First-principles data

formula	space group	functional	result
La1 Mg1 N1 S1	P4/mmm	LAK	unit cell volume (Z = 1) 78.29 Å³
benitoite (BaTiSi3O9)	-	optB86b-vdW	unit cell volume (Z = 2) 378.0 Å³